Formula & Space group & Method & Result \\
\hline
FeSeCl$_8$ & Cm & r²SCAN+rVV10 & unit cell volume 514.4 Å³; number of formula units Z 2 \\
beta-sodium metagallate & - & SevenNet-0 (machine-learned potential) & unit cell volume 219.4 Å³; number of formula units Z 4 \\
β-silver monoiodide & P6$_3$mc & LDA & unit cell volume (Z = 2) 128.0 Å³ \\
V$_2$WC$_2$ & Cmcm & r²SCAN & unit cell volume (20 atoms) 207.6 Å³ \\
Y$_3$Pt$_2$In$_3$ & P$\bar{6}$2m & r²SCAN & unit cell volume (8 atoms) 186.4 Å³ \\
Heusler LuPd$_2$In & Fm$\bar{3}$m & r²SCAN & unit cell volume 295.8 Å³; number of atoms in the cell 16; volume per atom 18.49 Å³ \\
Mg2WMo & P4mm & r²SCAN & unit cell volume 73.05 Å³; number of formula units Z 1; volume per atom 18.26 Å³ \\
Bi8OsSb3S16Br4 & C2/m & r²SCAN+rVV10 & unit cell volume 1533 Å³; number of formula units Z 2; volume per atom 23.95 Å³ \\